MoW2O8 (space group Amm2), V substituting for W (7-fold site), 1 in 6
functional: BLYP
D(E) averaged from about 0.4 eV below to about 0.4 eV above E_F: 0.258 states/eV per atom